{"formula": "neodymium chromite", "sg": "Pm-3m, no. 221", "xc": "r2SCAN+rVV10", "remark": "not the ground state", "magnetic moment [μB per formula unit]": 6.0}
{"formula": "NbWO₅", "sg": "C2/c, no. 15", "xc": "r2SCAN+U", "magnetic moment [μB per formula unit]": 0.00}
{"formula": "Ga₂TiSe₄", "sg": "P3m1, no. 156", "xc": "DFT-HSE06", "magnetic moment [μB per formula unit]": 0.00}
{"formula": "Zr4Pd2O", "sg": "Fd-3m", "xc": "DFT-PBEsol", "magnetic moment [μB per formula unit]": 0.00}
{"formula": "CoPtCu₂", "sg": "C2/m, no. 12", "xc": "DFT-r2SCAN", "remark": "another spin order may be lower", "magnetic moment [μB per formula unit]": 1.91}
{"formula": "VNi5As", "sg": "P4/mmm", "xc": "vdW-DF2", "remark": "another spin order may be lower", "magnetic moment [μB per formula unit]": 0.89}
{"formula": "PtZnAs", "sg": "F-43m, no. 216", "xc": "DFT-r2SCAN", "magnetic moment [μB per formula unit]": 0.00}
{"formula": "Rb₂CoO₃", "sg": "Cmce, no. 64", "xc": "DFT-HSE06", "remark": "not the ground state", "magnetic moment [μB per formula unit]": 5.00}
{"formula": "BaMnPb2", "sg": "I4/mmm", "xc": "DFT-r2SCAN", "magnetic moment [μB per formula unit]": 0.00}
{"formula": "La10Sn3P3", "sg": "P-62m", "xc": "DFT-r2SCAN", "magnetic moment [μB per formula unit]": 0.00}
{"formula": "TiGe2O6", "sg": "C2", "xc": "DFT-HSE06", "magnetic moment [μB per formula unit]": 0.00}
{"formula": "Ta₂AlC MAX phase", "sg": "P6₃/mmc, no. 194", "xc": "r2SCAN+rVV10", "magnetic moment [μB per formula unit]": 0.00}